r2SCAN with HSE06 band edges run on Nb3Ga on AlSb(110) (remark: this method failed its lab check) finished: n-SBH = 0.75 eV, p-SBH = 0.82 eV
PBEsol run on Cr2TiW2N5 in P3m1, trigonal, +2% biaxial strain in the (0001) plane finished: average volume per atom = 9.4 Å3/atom
r2SCAN+DMFT at 600 K with a fixed double counting run on TiTaFe2 in Fm-3m, cubic, double counting: fixed, bands: r2scan, kelvin: 600 finished: smaller of the magnetic-ion shares of the valence and conduction band edge states in DMFT, taken as 0 when no gap exists or a wide band sets it = 0.00 %
PBEsol run on InAl2BAs4 in Cm, monoclinic finished: ΔH_f = -0.08 eV/atom
HSE06 run on Ta2Ru3Ge2 in R3m, rhombohedral finished: calculated direct gap E_g^dir = 1.78 eV, calculated energy gap including spin-orbit interaction = 0.87 eV, calculated SOC-corrected minimum direct gap = 1.69 eV
r2SCAN+rVV10 run on BaIn2Sb2 in P6_3/mmc, hexagonal finished: C_abs/V of a small sphere in water (400–700 nm) = 7.9 μm²/μm³, C_abs/V of a small sphere in water (700–1350 nm) = 1.0 μm²/μm³
r2SCAN+rVV10 with HSE06 band edges run on La3SbS6 in Cmc2_1, orthorhombic, F_S defect, site 8b at 0.16 0.02 0.29, in the growth that favours it most (remark: further charges may be stable) finished: formation energy E_f of the defect with charge +1 for a Fermi level at the top of the valence band = 0.19 eV
r2SCAN run on Ca2TiO4 in Pnma, orthorhombic finished: slope of the CB edge energy vs. temperature at room temperature in a fixed cell = -0.31 meV/K, fixed-lattice zero-point renormalisation of the conduction band edge = -234 meV, conduction band edge shift at room temperature (fixed lattice) = -280 meV